Computed values

DFT (r2SCAN) gives the neutral tin vacancy in Heusler Pd₂TiSn (Sn-rich conditions) (remark: Another defect let the crystal relax to a form that is 5 meV per atom lower, so the crystal may be unstable, though in a metal so small a gain may come from the sampling of k-points) a formation energy without structural relaxation of 2.66 eV and a change in net magnetic moment of 0.0 μB. r²SCAN+rVV10 gives a film of SnWO₄(010) on GaP(110) a work of separation of 0.411 J m-2, a d_min (film–substrate) of 2.92 angstrom and an interface dipole of -0.620 eV. r²SCAN+U gives rhombohedral Tl₂HgNpI₆ (space group R3) an average atomic basin volume of thallium from Bader analysis of 34.6 Å3, an average atomic basin volume of mercury from Bader analysis of 47.3 Å3, an average atomic basin volume of neptunium from Bader analysis of 21.4 Å3 and an average atomic basin volume of iodine from Bader analysis of 53.0 Å3. r²SCAN+rVV10 gives amorphous Hf62Ta38 oxide (remark: a learned potential made the glass) an ε_∞ of 4.38 and a zero-frequency dielectric constant of 20.1. DFT (r2SCAN) gives tetragonal Ba₂Ag₄CuGe₃ (space group P-4m2) (+1.5% biaxial strain parallel to (001)) (remark: doubtful) a N(E) within ~0.2 eV of E_F of 0.392 states/eV per atom. GW (G₀W₀@r²SCAN) predicts that monoclinic BiSe₂ (space group C2/m) has a calculated minimum direct energy gap of 1.33 eV, a quasiparticle weight at the valence band maximum of 0.76, a quasiparticle weight at the conduction band minimum of 0.78, a calculated fundamental gap including spin–orbit effects of 0.79 eV and a calculated direct band gap with SOC of 0.99 eV. hybrid DFT (HSE06) gives monoclinic CaWF₅ (space group P2₁/c) a magnitude of the largest W magnetic moment within atomic spheres of 1.43 μB. WC gives tetragonal ordered MgHf₀.₅Zr₀.₅RhGa (space group P-4m2) (P-4m2 ordered phase, 33% dissimilar pairs) a calculated bandgap energy of 0.0 eV. DFT (r2SCAN) predicts that trigonal Li₃CeBi₂ (space group P-3m1) (remark: without LO-TO splitting) has a highest Γ-point phonon frequency of 352 cm^-1. DFT (r2SCAN) gives rhombohedral Ba₆Sc₂W₃O₁₈ (space group R-3m) an energy separation between the two highest valence bands of 0.00 eV. DFT (r2SCAN) gives the (110) surface of Ca3AuN (space group Pm-3m) (ending in half a plane of Ca over CaAuN) a mean of the two principal surface stresses (tension positive) of 1.3 N/m. DFT (r2SCAN) gives YAgO2 (space group R-3m) a static relative permittivity of 10. hybrid DFT (HSE06) gives RbLi2InCl6 (space group R-3) a calculated minimum direct energy gap of 5.48 eV and a calculated fundamental gap including spin–orbit effects of 5.41 eV. r²SCAN+rVV10 predicts that monoclinic RbFeS₂ (space group C2/c) (600 K) has a 50% quantile of the κ_L-weighted phonon frequency distribution of 55 cm^-1 and a 90% quantile of the κ_L-weighted phonon frequency distribution of 205 cm^-1. When Ba (Im-3m) is measured, the shear modulus is 4.84 GPa, the Young's modulus is 12.4 GPa (BCC, 298 K), the Poisson's ratio is 0.28 (bcc, polycrystal, derived from measured elastic moduli), the C11 is 12.6 GPa (single crystal) and the C12 is 8 GPa (single crystal). DFT-PBEsol predicts that cubic Ba (space group Im-3m) has an isotropic shear modulus of 6.24 GPa, an isotropic Young's modulus of 15.3 GPa, an isotropic Poisson's ratio of 0.225, a second-order elastic constant C11 of 12.6 GPa, a second-order elastic constant C12 of 7.6 GPa and a second-order elastic constant C13 of 7.6 GPa. DFT (r2SCAN) gives rhombohedral ordered CaSe₀.₅S₀.₅(10-17) (space group R-3m) (terminated by a half-occupied layer of Se, with Ca beneath) an out-of-plane displacement of outer selenium atoms (positive away from the slab centre) of 0.11 angstrom. hybrid DFT (HSE06) predicts that monoclinic BaGa(PO₄)₂ (space group C2/m) has a magnitude of the largest O magnetic moment within atomic spheres of 0.26 μB. r²SCAN+rVV10 gives Co3Pd2 (space group P4/mmm) an average volume per atom of 13 Å^3/atom. HSEsol gives a (100) film of Ta4N5 (about 14 Å thick, with O for the outermost N) a calculated bandgap energy of 0.0 eV. r²SCAN + SOC predicts that orthorhombic WMnCoIr (space group Pmmm) has a MCA constant of 12.7 MJ/m³, a magnetocrystalline anisotropy energy of 2.1 meV per magnetic atom and a magnetic polarization J (spin only) of 0.20 T. DFT (r2SCAN) predicts that monoclinic TiPd₄Au₂ (space group C2/m) has a calculated fundamental gap including spin–orbit effects of 0.00 eV. DFT (r2SCAN) gives NbCo5Al4 (space group P4/mmm) a density of states at the Fermi energy of 0.34 per eV per atom. PET-OMat-S (machine-learned potential) gives orthorhombic Nb₂Ni (space group Fmmm) a lowest zone-centre optic mode frequency (negative when imaginary) of 118.5 cm^-1. HSE06 with spin-orbit coupling gives PbSb2Te4 (space group R-3m) an E_g (HSE06+SOC) of 0.17 eV, a signed inversion gap at the HSE06 level (positive if normal, negative if inverted) of -0.19 eV and a topological gap (HSE06) of 0.17 eV. DFT (r2SCAN) predicts that a GdSi contact on GaN(10-10) has an interfacial energy γ of 0.63 J m-2. r²SCAN shifted to the HSE06 gap gives rhombohedral CsTlAg₂F₆ (space group R3) a calculated excess of the optical onset over the energy gap of 0.61 eV, a direct absorption edge (α = 10 μm⁻¹) of 3.87 eV, an α_direct at λ = 589 nm of 0.00 per μm and a η_max of an ideal 0.5 μm thick solar cell (direct transitions only) of 5.4 %. r²SCAN+rVV10 gives 2H-MoS₂ (600 K) a median speed of the phonons responsible for heat conduction along the easiest heat-flow direction of 3.3 km/s and a median lifetime of phonons carrying heat along the best-conducting direction of 15 ps. r²SCAN with HSE06 band edges predicts that P on As's site in Zn2Si2AsP3 (space group C2) (in the growth that favours it most) has a defect formation energy at the valence band maximum (q = 0) of -0.03 eV. HSE06 + SOC gives the In₀.₅₆₂₅Al₀.₂₅Ga₀.₁₈₇₅As/InP heterojunction on InP(110) a band offset CBM(InP) − CBM(In₀.₅₆₂₅Al₀.₂₅Ga₀.₁₈₇₅As) of 0.070 eV, a band offset VBM(In₀.₅₆₂₅Al₀.₂₅Ga₀.₁₈₇₅As) − VBM(InP) of 0.329 eV, a calculated band gap of In₀.₅₆₂₅Al₀.₂₅Ga₀.₁₈₇₅As of 0.985 eV and a calculated band gap of InP of 1.384 eV. Experimentally, CaSiO3 (wollastonite, P-1) has a longitudinal speed of sound of 7.48 km/s, a transverse speed of sound of 4.26 km/s and a Debye temperature of 594 K (from elastic constants). DFT (r2SCAN) gives parawollastonite (CaSiO₃) (space group P2₁/c) a K/G of 2.02, a speed of longitudinal sound waves of 7.66 km/s, a transverse elastic wave velocity v_t of 4.18 km/s, an average acoustic velocity of 4.66 km/s, a Debye temperature (Θ_D) of 586 K and a κ_L,min of 1.6 W/m-K. DFT (r2SCAN) gives monoclinic Sr₃(SeO₃)₂I₂ (space group C2) a shortest Se–O distance of 1.67 angstrom, a shortest Sr–O distance of 2.49 angstrom and a shortest Sr–I distance of 3.35 angstrom. hybrid DFT (HSE06) gives a random alloy of Ca3Ge0.762Sn0.238O (space group Pm-3m) a calculated bandgap bowing coefficient b of 0.01 eV.